Computed values

C7H4N3OTl (P-1, No. 2) was studied in r²SCAN+rVV10, where its layer electron affinity equals 2.65 eV, its layer thickness between outermost nuclei equals 11.93 Å, its layer spacing in the crystal equals 10.97 Å and its shortest contact between layers equals 2.33 Å. Within r²SCAN+rVV10, Hg2P2Se6 (C2/c, No. 15) is found to have a layer electron affinity of 4.18 eV, a layer thickness between outermost nuclei of 4.23 Å, a layer spacing in the crystal of 6.77 Å and a shortest contact between layers of 3.74 Å.